First-principles data

* Bi2SiO5 (bismuth metasilicate) in Cmc2_1: G0W0@r2SCAN theoretical fundamental band gap from G₀W₀ 4.51 eV